Calculated properties

At the r²SCAN+rVV10 level, C₆H₂KN₃O₇ [P2₁/m] shows a single-crystal elastic constant C46 of -1.3 GPa.
At the r2SCAN level, Ca3ZnGe3 [C2/m] shows a single-crystal elastic constant C44 of 45.6 GPa, a single-crystal elastic constant C55 of 41.5 GPa, a single-crystal elastic constant C66 of 36.3 GPa, a single-crystal elastic constant C15 of -1.2 GPa, a single-crystal elastic constant C25 of 3.9 GPa and a single-crystal elastic constant C35 of -1.0 GPa.